DFT results

Tl3NbP2Cl2 (Fmm2) was studied in DFT (LDA) (remark: doubtful: it includes the strain energy of another functional's geometry), where its heat of formation equals -0.37 eV atom⁻¹.
B on the Si site (BSi) in amorphous Si36.36N18.18O45.45 (site-to-site average) was studied in hybrid DFT (HSE06) (remark: this method missed its lab check in oxides; a learned potential made the glass; HSE06 spreads holes too much in silica; only 3 of 6 sites gave a value), where its Et − EV, vertical transition -1 → 0 equals 0.71 eV and its -1 → 0 charge transition level below the conduction band bottom, atoms fixed in the relaxed structure of charge state -1 equals 4.86 eV.
Ca2FeWO6 (P-1) was studied in r2SCAN+U, where its net magnetic moment μ equals 0.00 Bohr magnetons per atom.
Within r2SCAN+U, Cu2Fe3V(PO4)6 (P1) is found to have a heat of formation of -2.10 eV atom⁻¹.
Within hybrid DFT (HSE06), ZnPdTeO6 (P-31c) is found to have a calculated Eg (direct) of 3.29 eV, a calculated fundamental gap including spin–orbit effects of 3.25 eV and a calculated lowest direct energy gap with spin–orbit effects of 3.30 eV.
C15 GdIr2(100) (Gd termination above 2 Ir) was studied in DFT (r2SCAN), where its E_vac − EF equals 3.13 eV.
Within DFT (r2SCAN), Ba8IrPt2Ag (P2/m) is found to have a barium 5d density of states at the Fermi energy per eV per barium atom of 0.32, an iridium 5d density of states at the Fermi energy per eV per iridium atom of 0.081, a platinum 5d density of states at the Fermi energy per eV per platinum atom of 0.034 and a silver 4d density of states at the Fermi energy per eV per silver atom of 0.007.
Within DFT-PBEsol, O substituting for N in Ba2NH (R3m) (1 in 7) (remark: doubtful: the moment doesn't fit the electron count, so bands are partly filled on this k-mesh) is found to have a net spin magnetisation per cell of 0.553 μB and a max. atomic spin moment ms of 0.008 μB.
HgNpCl5 (P-1) was studied in r2SCAN+rVV10, where its in-plane me* equals 13 m_0, its density-of-states mass of conduction electrons equals 5.8 m_0, its conduction-band effective DOS at 300 K equals 3.5e+20 cm^-3, its ΔE to next CB (same spin) equals 0.03 eV, its E_CBM(opposite spin) − E_CBM equals 0.59 eV and its mh equals 31 m_0.
Hf2ZnP (P21/m) was studied in DFT (r2SCAN), where its bare intraband plasma frequency ħω_p equals 3.70 eV, its minimum principal-axis bare plasma energy ħω_p,min equals 2.40 eV, its lowest plasmon energy equals 18.67 eV, its fraction of incident sunlight absorbed by an opaque specimen equals 49 %, its visible light transmittance of a 10 nm film equals 27 % and its spectral width of the hyperbolic regime equals 0.00 eV.
Within hybrid DFT (HSE06), CrB-type YGe(100) (thickness t = 10.6 Å) (remark: doubtful: it includes the strain energy of another functional's geometry) is found to have a surface energy per unit area of 1.61 J/m^2.
Within r2SCAN+U, NaAgMn2Cl6 (R3) is found to have an energy above the hull (EAH) of 20 meV/atom and a crystal density of 3.31 g/cm^3.